DFT results

Calculations on MgSiO3 (Cc) with r2SCAN meta-GGA yield a unit cell volume of 270.8 Å³ and a number of atoms in the cell of 20. Calculations on BaSr3FeO5 (Cmcm) with r2SCAN+U yield a volume of the unit cell (Z = 4) of 692.0 Å³ and a volume per atom of 17.30 Å³. With r2SCAN meta-GGA, we obtain for Zr2Ni2Ga (Immm, No. 71) a volume of the unit cell of 159.5 Å³, a number of formula units Z of 2 and a volume per atom of 15.95 Å³. Calculations on BaTaRhO6 (P312, No. 149) with r2SCAN meta-GGA yield a cell volume (Z = 1) of 138.7 Å³. With HSE06 hybrid DFT, we obtain for ZrCuIn (P6_3mc, No. 186) a volume of the unit cell of 114.4 Å³, a number of formula units Z of 2 and a volume per atom of 19.07 Å³. With PET-OMat-S (machine-learned potential), we obtain for Sn2CSi5 (Cmm2, No. 35) a unit cell volume of 331.9 Å³ and a number of formula units Z of 2. With r2SCAN meta-GGA, we obtain for Sr3Cu3Mn2O4S3 (P2, No. 3) a volume of the conventional unit cell (Z = 2) of 468.0 Å³. Calculations on Cd2SeTe (R-3m, No. 166) with r2SCAN meta-GGA yield a unit-cell volume (hexagonal axes) of 306.9 Å³ and a number of atoms in the cell of 12.